Compound & Functional & Remark & Result & expt. \\
\hline
Pt(001) deposited on HfSiO$_4$(101) & r2SCAN+rVV10 with HSE06 band edges & - & Φ$_{Bn}$ 4.29 eV & - \\
Pnnm Ti2Se(010) on I41/amd ZrSiO4(100) & r2SCAN+rVV10 with HSE06 band edges & this method failed a lab check: a barrier's change between two metals on one substrate & Φ$_{Bn}$ 0.79 eV; Φ$_{Bp}$ 5.70 eV & - \\
TaP(101)/TiO$_2$(101) (I4$_1$/amd) & r2SCAN+rVV10 with HSE06 band edges & this method failed a lab check: a barrier's change between two metals on one substrate & Φ$_{Bn}$ 0.23 eV; Φ$_{Bp}$ 3.37 eV & - \\
Cu(111) deposited on polar orthorhombic hafnia-structured ZrO$_2$(110) & r2SCAN+rVV10 with HSE06 band edges & - & Φ$_{Bn}$ 2.25 eV & Cu on ZrO2: Schottky barrier for electrons = 3.25 eV (ALD film on (100) Si, internal photoemission) \\